Computed values

LDA run on rhombohedral TaGe2Sb [R3m] finished: unit cell volume (hexagonal axes) = 241.4 Å³, number of formula units Z = 3
r2SCAN run on monoclinic Rb2H2SSe [Pm] finished: unit cell volume (6 atoms) = 168.3 Å³
r2SCAN run on orthorhombic potassium lanthanum tin oxide (KLaSn2O6) [Pmn2_1] finished: unit cell volume = 266.0 Å³, number of atoms in the cell = 20, volume per atom = 13.30 Å³
MACE-MPA-0 (machine-learned potential) run on Ca3Cd [Cmcm] finished: unit cell volume (Z = 4) = 574.2 Å³, volume per atom = 35.89 Å³
PBEsol run on ZnGa2Po4 [C2] finished: cell volume (Z = 2) = 453.0 Å³
PET-OMAD-S (machine-learned potential) run on δ-Ni2Al3 [P-3m1] finished: unit cell volume = 67.48 Å³, number of atoms in the cell = 5
r2SCAN run on hexagonal Zn3STe2 [P6_3mc] finished: conventional cell volume (Z = 2) = 306.1 Å³
MS1 run on K2CdCl4 [C2/m] finished: unit cell volume (14 atoms) = 401.4 Å³
r2SCAN run on monoclinic Hf8HgZn2C6Bi [P2_1/m] finished: volume of the unit cell = 557.6 Å³, number of atoms in the cell = 36, volume per atom = 15.49 Å³
LDA run on hexagonal intermetallic Sc3CoAl3Sn2 [P-62m] finished: unit cell volume (Z = 1) = 161.0 Å³
PW91 run on tetragonal WO2F [P4/mmm] finished: unit-cell volume = 59.36 Å³, number of atoms in the cell = 4, volume per atom = 14.84 Å³
PBEsol run on BaSrNbTiO6 [P4/nmm] finished: unit-cell volume (20 atoms) = 254.8 Å³
PBEsol run on tetragonal AuIn5S4Se4 [P-42m] finished: unit cell volume = 366.8 Å³, number of formula units Z = 1
r²SCAN+rVV10 run on rhombohedral LuClAt2 [R3m] finished: cell volume (hexagonal axes, Z = 3) = 421.3 Å³
r²SCAN+U run on triclinic iron vanadium oxide (Fe3VO6) [P-1] finished: volume of the conventional unit cell (20 atoms) = 222.2 Å³
LDA run on trigonal Pt2SSe3 [P3m1] finished: conventional cell volume = 221.6 Å³, number of formula units Z = 2
r²SCAN+rVV10 run on FeAuSe2 [Ibam] finished: unit cell volume = 361.9 Å³, number of atoms in the cell = 16, volume per atom = 22.62 Å³
r2SCAN run on tetragonal ScAsSe [I4/mmm] finished: volume of the conventional unit cell (Z = 4) = 236.4 Å³
MS0 run on AlIn2N3 [Imm2] finished: cell volume V = 164.6 Å³, number of formula units Z = 2
HSE06 run on tetragonal MgScNS [P4/mmm] finished: unit-cell volume = 57.00 Å³, number of formula units Z = 1, volume per atom = 14.25 Å³
SevenNet-l3i5 (machine-learned potential) run on tetragonal lithium zinc gallium selenide (LiZn2GaSe4) [I-42m] finished: conventional cell volume = 379.6 Å³, number of formula units Z = 2, volume per atom = 23.72 Å³
TM run on GaAlNSb [Cc] finished: conventional cell volume (16 atoms) = 282.7 Å³
PET-OMat-S (machine-learned potential) run on Ta5VNi2 [P-4m2] finished: cell volume V (8 atoms) = 126.8 Å³
r2SCAN run on tetragonal barium titanium oxide (Ba3Ti2O6) [I4/mmm] finished: cell volume V (Z = 2) = 345.6 Å³